| crystal | symmetry | functional | calculated excess of the least direct gap over the band gap by DD-RSH-CAM [eV] |
|---|---|---|---|
| F₆GeRb₂ | P4/mmm | DD-RSH-CAM with spin-orbit coupling | 0.00 |
| 3C-CSi | - | DD-RSH-CAM | 3.50 |
| O₈SiZr₃ | I4̄2m | DD-RSH-CAM with spin-orbit coupling | 0.21 |